Simulation summary

| Crystal | Theory | Thermal ionisation energy of the first trapped electron [eV] | Optical depth of the first trapped electron [eV] | Effective Hubbard U of the defect [eV] |
|---|---|---|---|---|
| complex of a 4-fold coordinated vacancy with neighboring Ta and La atoms in HfO2 for Δμ(O) = −1.8 eV | VASP (PBEsol, Makov-Payne) | 1.39 | 2.70 | 0.0873 |